Within DFT-r2SCAN, Li2PuMo2O10 (P-1) is found to have an electron effective mass me* (2° off the b-axis) of 10 m₀ and an effective mass of electrons at an angle of 21° to the crystallographic c axis of 35 m₀.
Within DFT-r2SCAN, HgWO4 (C2/c) is found to have an effective mass of electrons at an angle of 11° to the crystallographic a axis of 0.38 m₀, an effective electron mass in the b direction of 1.4 m₀ and an effective electron mass at 11° to the ab-plane normal of 2.5 m₀.
Tl2Co3F8 (C2/m) was studied in r2SCAN+U+rVV10, where its effective mass of electrons at an angle of 3° to the crystallographic c axis equals 0.83 m₀, its effective electron mass in the b direction equals 1.0 m₀ and its me* at 3° from the (100) plane normal equals 4.8 m₀.
Ca3Fe2W2O12 (R3m) was studied in r2SCAN+U, where its mn* parallel to the (001) plane equals 1.2 m₀ and its electron effective mass along the c axis equals 5.4 m₀.
Within r2SCAN+U+rVV10, CrGe2F6 (C2/c) is found to have a me* at 7° from the (100) plane normal of 2.6 m₀ and an effective mass of electrons at an angle of 7° to the crystallographic c axis of 17 m₀.
Within r2SCAN+rVV10, Sr2CdBiSb (Cmc21) is found to have an electron effective mass along the c axis of 0.096 m₀, an effective electron mass in the b direction of 0.097 m₀ and an electron effective mass along a of 0.13 m₀.
Within DFT-r2SCAN, Cu2S (Pnma) is found to have an effective electron mass in the b direction of 0.17 m₀, an electron effective mass along the c axis of 0.21 m₀ and an electron effective mass along a of 0.21 m₀.
Within r2SCAN+rVV10, Y2CuScTe5 (Cmc21) is found to have an electron effective mass along a of 0.32 m₀, an electron effective mass along the c axis of 0.53 m₀ and an effective electron mass in the b direction of 0.59 m₀.
Within r2SCAN+rVV10, GaGe3Cl7 (C2/m) is found to have an effective mass mn* for electrons 3° away from [101] of 0.43 m₀, an effective electron mass in the b direction of 0.44 m₀ and an effective mass mn* for electrons 20° away from [10−1] of 7.2 m₀.
Within r2SCAN+rVV10, RbK3Tl4Br8 (R-3m) is found to have a mn* parallel to the (001) plane of 0.38 m₀ and an electron effective mass along the c axis of 0.69 m₀.
Within r2SCAN+U, MnSnMoO6 (P42nm) is found to have a mn* parallel to the (001) plane of 1.6 m₀ and an electron effective mass along the c axis of 1.3 m₀.
Within r2SCAN+rVV10, Pb2Bi2Se5 (P-3m1) is found to have a mn* parallel to the (001) plane of 0.15 m₀ and an electron effective mass along the c axis of 1.0 m₀.
Within r2SCAN+U, Ca4Mn3O3(BO3)3(CO3) (P63) is found to have a mn* parallel to the (001) plane of 7.4 m₀ and an electron effective mass along the c axis of 2.0 m₀.
Within r2SCAN+rVV10, C12H14ClN3 (P-1) is found to have an effective mass mn* for electrons 12° away from [1−10] of 0.97 m₀, an effective mass mn* for electrons 5° away from [110] of 4.0 m₀ and an effective electron mass at 4° to the ab-plane normal of 26 m₀.
Within r2SCAN+rVV10, CsRb2Bi2Cl9 (P-3m1) is found to have a mn* parallel to the (001) plane of 0.70 m₀ and an electron effective mass along the c axis of 0.71 m₀.
Within r2SCAN+U, BiCrTeO6 (P-31c) is found to have a mn* parallel to the (001) plane of 0.99 m₀ and an electron effective mass along the c axis of 0.71 m₀.
Within r2SCAN+rVV10, C14H10Br2CuN4 (P21/c) is found to have an effective mass mn* for electrons 11° away from [101] of 27 m₀ and an effective electron mass in the b direction of 34 m₀.
Within r2SCAN+rVV10, CeTe2Br2 (C2/m) is found to have an effective mass mn* for electrons 4° away from [101] of 0.50 m₀, an effective mass mn* for electrons 4° away from [10−1] of 15 m₀ and an effective electron mass in the b direction of 20 m₀.
Within r2SCAN+rVV10, CsAuSe3 (C2/c) is found to have an effective electron mass at 6° to the ab-plane normal of 0.29 m₀, an effective electron mass in the b direction of 0.40 m₀ and an effective mass of electrons at an angle of 6° to the crystallographic a axis of 0.72 m₀.
Sr2GeSe4 (P21) was studied in r2SCAN+rVV10, where its effective mass of electrons at an angle of 2° to the crystallographic c axis equals 0.54 m₀, its effective electron mass in the b direction equals 0.66 m₀ and its me* at 2° from the (100) plane normal equals 8.8 m₀.
CaBiAlO4 (Cmcm) was studied in DFT-r2SCAN, where its electron effective mass along the c axis equals 0.69 m₀, its effective electron mass in the b direction equals 0.77 m₀ and its electron effective mass along a equals 2.2 m₀.